Simulation summary

Q: What does r2SCAN+rVV10 give for Cs2 S5 Si2 (space group I-42m)?
A: The total magnetic moment is 0.00 μB per formula unit.

Task: estimate the PBEsol+SOC result for μ-W₆Fe₇ (remark: doubtful; other calculations of this phase find no net moment).
Answer: total magnetic moment 3.94 μB per formula unit

Task: estimate the r²SCAN result for Co2 Fe5 (space group C2/m).
Answer: total magnetic moment 16.84 μB per formula unit

Q: What does r²SCAN give for Ge1 Ir1 Si1 Y2 (space group C2/m)?
A: The total magnetic moment is 0.52 μB per formula unit.

Q: What does r2SCANh give for S1 Se7 Zn8 (space group F-43m)?
A: The total magnetic moment is 0.00 μB per formula unit.

Task: estimate the HSE result for Bi3 Mo1 O7 (space group C2).
Answer: total magnetic moment 0.00 μB per formula unit

Q: What does r²SCAN give for Al1 Er2 In1 La2 Mg2 (space group Fmm2) (remark: 4f moments left out)?
A: The total magnetic moment is 0.00 μB per formula unit.

Q: What does r²SCAN give for C5 Hf2 Mo1 Zr2 (space group C2/m)?
A: The total magnetic moment is 0.00 μB per formula unit.